Simulation summary

We ran GGA-PBEsol on cubic ordered Sr₀.₂₅Ca₀.₇₅F₂ [Pm3̄m, #221] and found that its cell volume V is 167.8 Å³ and its number of atoms in the cell is 12. We ran GGA-PBEsol on tetragonal ordered Ta₀.₇₅Nb₁.₂₅Mo [I4/mmm, #139] and found that its cell volume V (24 atoms) is 400.9 Å³ and its volume per atom is 16.71 Å³. When hexagonal RaRhCuH₆ [P6̄m2, #187] is calculated with r²SCAN, the cell volume V is 104.3 Å³ and the number of atoms in the cell is 9. We ran r²SCAN+U on tetragonal FrK₂CrO₄ [I4̄2m, #121] and found that its cell volume V (16 atoms) is 323.0 Å³ and its volume per atom is 20.19 Å³. When trigonal Mn₂TiO₆ [P3̄1m, #162] is calculated with r²SCAN, the cell volume V is 102.9 Å³, the number of formula units Z is 1 and the volume per atom is 11.43 Å³. When 2H-WTe2 [P63/mmc] is calculated with r²SCAN+rVV10, the cell volume V (Z = 2) is 155.0 Å³ and the volume per atom is 25.83 Å³. We ran HSE on hexagonal W₃Co₂Al₃ [P6̄2m, #189] and found that its cell volume V is 113.1 Å³ and its number of atoms in the cell is 8. When tetragonal CaRuN [P4₂/mmc, #131] is calculated with LDA, the cell volume V (Z = 2) is 89.33 Å³. When triclinic Hf₂Pt₂ZnCd [P1̄, #2] is calculated with r²SCAN, the cell volume V (6 atoms) is 106.7 Å³. When monoclinic MgBe₂F₆ [C2/c, #15] is calculated with r²SCAN, the cell volume V (36 atoms) is 446.4 Å³ and the volume per atom is 12.40 Å³. When CdSe [P42/mnm] is calculated with HSE, the cell volume V is 243.7 Å³ and the number of formula units Z is 4. When monoclinic TiPt [P2₁/m, #11] is calculated with r²SCAN, the cell volume V is 62.08 Å³, the number of formula units Z is 2 and the volume per atom is 15.52 Å³. When Ba4SnGeBi4 [Cm] is calculated with PET-OMat-S (machine-learned potential), the cell volume V (20 atoms) is 791.2 Å³. When Eu9MgB20O41S2 [P63/m] is calculated with r²SCAN+D4, the cell volume V (146 atoms) is 1470 Å³ and the volume per atom is 10.07 Å³. We ran vdW-DF3-opt2 on Sb2TeS2 [R3m] and found that its cell volume V (hexagonal axes) is 399.8 Å³, its number of formula units Z is 3 and its volume per atom is 26.65 Å³. When orthorhombic Ge₃Sn₅ [Fmm2, #42] is calculated with GGA-PBEsol, the cell volume V is 965.7 Å³, the number of formula units Z is 4 and the volume per atom is 30.18 Å³. We ran r²SCAN on hexagonal CdTi₄SnC₂ [P6̄m2, #187] and found that its cell volume V (8 atoms) is 119.2 Å³. When cubic GdN (gadolinium(III) nitride) [Fm3̄m, #225] is calculated with GGA-PBEsol, the cell volume V (Z = 4) is 119.4 Å³ and the volume per atom is 14.93 Å³. When cubic PdGa [P2₁3, #198] is calculated with r²SCAN, the cell volume V is 118.7 Å³ and the number of formula units Z is 4. We ran MACE-MPA-0 (machine-learned potential) on trigonal PbAl₂ [P3̄m1, #164] and found that its cell volume V is 68.56 Å³ and its number of formula units Z is 1. When monoclinic RbTe₄ [P2₁/c, #14] is calculated with r²SCAN+rVV10, the cell volume V (20 atoms) is 778.0 Å³. We ran r²SCAN on tetragonal Re₂₀Zn₃Al₇ [P4/mmm, #123] and found that its cell volume V is 426.0 Å³ and its number of formula units Z is 1. We ran rev-vdW-DF2 on NaSbS2 [R-3m] and found that its cell volume V (hexagonal axes) is 272.7 Å³ and its number of atoms in the cell is 12. When monoclinic Ag₂In₂GeO₆ [C2/m, #12] is calculated with GGA-PBEsol, the cell volume V (22 atoms) is 320.5 Å³.